First-principles data

Within r2SCAN+rVV10, Sr2CoIr [R3m] is found to have a magnetic moment of 0.00 μB/formula unit. Al1 Co2 Hf1 [P4/mmm, No. 123] was studied in r2SCAN (remark: another spin order may be lower), where its magnetic moment per formula unit equals 1.07 μB. Br2 O1 Se1 [P2_12_12_1, No. 19] was studied in r2SCAN+D4, where its magnetic moment per formula unit equals 0.00 μB. Within r2SCAN, Na4 O12 V5 [P-3, No. 147] (remark: another spin order may be lower) is found to have a net moment per formula unit of 5.00 μB. Within HSE06, Fe2 O3 [Imma, No. 74] is found to have a net magnetic moment of 2.5 μB per formula unit. Li2CuAl3 [P63/mmc] was studied in PBE, where its net moment per formula unit equals 0.00 μB. omeiite (OsAs2) was studied in HSE06, where its magnetic moment equals 0.00 μB/formula unit. MoFe2Al [I4/mmm] was studied in PBE, where its magnetic moment per formula unit equals 0.00 μB. Ag1 F8 Hg1 Na2 [P-1, No. 2] was studied in r2SCAN, where its net magnetic moment equals 1.00 μB/formula unit. Within HSE06, Cu1 Fe1 Si1 [Cmcm, No. 63] is found to have a total magnetic moment of 0.00 μB per formula unit. Within r2SCAN+rVV10, Se14 Ta10 Te5 [R3, No. 146] (remark: the magnetic order is undecided) is found to have a total magnetic moment per formula unit of 0.03 μB. Fe8 La1 S32 Sc15 [R-3m, No. 166] was studied in r2SCAN (remark: the magnetic order is undecided), where its magnetic moment equals 0.00 μB per formula unit. Ni2 O4 Pt1 [Imma, No. 74] was studied in r2SCAN+U, where its total magnetic moment equals 0.00 μB per formula unit. Mn1 Ti2 [I4/mmm, No. 139] was studied in r2SCAN, where its magnetic moment equals 1.15 μB/formula unit. Within r2SCAN, Eu1 H2 Si1 [Pnma, No. 62] is found to have a magnetic moment of 0.00 μB per formula unit. Within HSE06, zircon-type LuVO4 [I4_1/amd, No. 141] is found to have a net moment of 0.00 μB/formula unit.